First-principles data

At the hybrid DFT (HSE06) level, Sr₂PtCo₃ (space group R-3m, no. 166) shows a volume of 20.3 Å³/atom. At the DFT (r2SCAN) level, La₄PdC (space group C2/c, no. 15) shows a resistivity times mean free path along worst axis of 39.0 ×10⁻¹⁶ Ω m² and a spin polarisation of current of 13 %. At the DFT (r2SCAN) level, Ca₂PtAg (space group Fm-3m, no. 225) shows a states at the Fermi level of 0.53 per eV per atom. At the r²SCAN+rVV10 level, K3CuCl5 (space group Ibam) shows a net magnetic moment of 0.11 μB/atom. According to hybrid DFT (HSE06), Cs₂PbF₆ (space group P-3m1, no. 164) has a formation energy of -2.51 eV/atom. At the hybrid DFT (HSE06) level, CoO(SO₄) (space group C2/c, no. 15) shows a calculated band gap of 0.83 eV. At the DFT (PBEsol) level, Ti₅NbC₂ (space group Pm, no. 6) shows a density of states within about 0.2 eV of the Fermi level of 0.751 states/eV per atom. At the r²SCAN+rVV10 level, Y₆GaSb₂ (space group P-62m, no. 189) shows a site moments (Ga) of -0.10 μB. At the r²SCAN+U level, BaNp₂F₁₁ (space group Ima2, no. 46) shows a field gradient Vzz (Ba) of 9.64 ×10²¹ V/m², a field gradient's asymmetry (Ba) of 0.44, a quadrupole coupling size (Ba) of 55.0 MHz and a highest NQR line (Ba) of 28.4 MHz. According to DFT (r2SCAN), LaMg₆Zn₂ (space group P4/mmm, no. 123) has a shear modulus of 24 GPa and a Young's modulus of 62 GPa. According to DFT (r2SCAN), PaP (space group Fm-3m, no. 225) has a states at the Fermi level of 0.81 per eV per atom. According to DFT (r2SCAN), Zr₄CrZn₃ (space group P4/mmm, no. 123) has a magnetisation of 0.12 T and a spin polarisation at Fermi level of -38 %.